Computed values

When Ti₆C₄As [Cmcm, #63] is calculated with r²SCAN, the volume of the conventional unit cell (Z = 4) is 522.7 Å³.

We ran SevenNet-l3i5 (machine-learned potential) on ordered GaP₀.₅Sb₀.₅ [P3m1, #156] and found that its unit-cell volume is 397.8 Å³, its number of atoms in the cell is 16 and its volume per atom is 24.86 Å³.

We ran r²SCAN on CaSi₂ (calcium disilicide) [I4/mmm, #139] and found that its conventional cell volume is 119.5 Å³, its number of atoms in the cell is 6 and its volume per atom is 19.91 Å³.

We ran rev-vdW-DF2 on Sn₄SbSe₇ [Cm, #8] and found that its conventional cell volume (Z = 2) is 653.0 Å³.

We ran EAM (force field) on TaPt [Pmma] and found that its unit cell volume (4 atoms) is 66.77 Å³.

We ran PET-OMat-S (machine-learned potential) on Co2PtPd2Ni3 [Pmm2] and found that its unit cell volume (8 atoms) is 101.5 Å³.

When magnesiochromite (magnesium chromite) is calculated with SCAN, the volume of the conventional unit cell is 574.6 Å³ and the number of atoms in the cell is 56.

When Fr₂Ba₂(CO₃)₃ [I2₁3, #199] is calculated with r²SCAN, the volume of the conventional unit cell is 1144 Å³ and the number of atoms in the cell is 64.

We ran AM05 on Ag₂CdGeS₄ [I4̄2m, #121] and found that its volume of the conventional unit cell is 361.4 Å³ and its number of formula units Z is 2.

When Ba₄SnPbBi₅ [Pm, #6] is calculated with HSE, the cell volume V (11 atoms) is 422.8 Å³.

We ran GGA-PBEsol on Rb3ReH6 [Fm-3m] and found that its volume of the unit cell is 678.8 Å³ and its number of atoms in the cell is 40.

We ran r²SCAN on Mg₂Pd₅Cu [Pbam, #55] and found that its cell volume V is 236.2 Å³ and its number of atoms in the cell is 16.

We ran r2SCAN+U on BaCa₂TiO₅ [I4/mcm, #140] and found that its cell volume V (36 atoms) is 523.8 Å³.

We ran vdW-DF2 on NbGe₂ (niobium digermanide) [I4/mmm, #139] and found that its unit cell volume (Z = 2) is 109.3 Å³.

When CaCdO₂ [P4/mmm, #123] is calculated with PW91, the cell volume V (Z = 1) is 59.84 Å³.

When SiC [P-6m2] is calculated with GFN1-xTB (tight binding), the unit cell volume is 63.88 Å³ and the number of atoms in the cell is 4.

We ran PET-MAD-S 1.6 (machine-learned potential) on Hf₃P [Cmcm, #63] and found that its cell volume is 305.4 Å³ and its number of formula units Z is 4.

When CaLaFe3O7 [P21] is calculated with r²SCAN, the unit cell volume (Z = 2) is 335.5 Å³.

When wurtzite CdSe [P63mc] is calculated with DFT-LDA, the volume of the unit cell (Z = 2) is 108.1 Å³.

We ran PET-OMAD-S (machine-learned potential) on rock-salt BaSe [Fm-3m] and found that its unit cell volume (8 atoms) is 282.5 Å³.

We ran r2SCAN+U on Li₆Mn₂O₅F₃ [C2/m, #12] and found that its unit cell volume is 265.6 Å³ and its number of atoms in the cell is 32.

When rock salt rubidium chloride [Fm3̄m, #225] is calculated with RPBE, the unit-cell volume (8 atoms) is 330.7 Å³.

We ran rev-vdW-DF2 on ZrSe₃ (zirconium triselenide) [P2₁/m, #11] and found that its unit cell volume is 190.8 Å³ and its number of atoms in the cell is 8.

We ran PET-MAD-S 1.6 (machine-learned potential) on CsBrF₂ [R3̄m, #166] and found that its unit-cell volume (hexagonal axes) is 369.3 Å³ and its number of formula units Z is 3.

When OsTeSe [P2₁3, #198] is calculated with r2SCAN+rVV10, the unit cell volume (Z = 4) is 237.8 Å³.

We ran r²SCAN on CaAg₄Sb₂ [R3̄m, #166] and found that its unit cell volume (hexagonal axes, Z = 3) is 470.0 Å³.

When Sn₃Bi₂ [R3̄m, #166] is calculated with r2SCAN+rVV10, the volume of the unit cell (hexagonal axes, Z = 6) is 1076 Å³ and the volume per atom is 35.87 Å³.

When Zr₂GeSiTe₂ [P4̄m2, #115] is calculated with r2SCAN+rVV10, the cell volume (6 atoms) is 135.5 Å³ and the volume per atom is 22.59 Å³.

When MgZr [P6̄m2, #187] is calculated with GGA-PBE, the unit-cell volume is 44.76 Å³ and the number of atoms in the cell is 2.

When Pb₉Si₇ [Cm, #8] is calculated with AM05, the unit-cell volume (32 atoms) is 1009 Å³.

We ran PBE+D3(BJ) on NiSnH₃ [Cmcm, #63] and found that its cell volume is 223.4 Å³ and its number of atoms in the cell is 20.

When AuSn [Cmcm] is calculated with MACE-MPA-0 (machine-learned potential) (remark: doubtful: it relaxed to a cell whose proportions differ from the given one's by over 8%), the cell volume (8 atoms) is 182.0 Å³.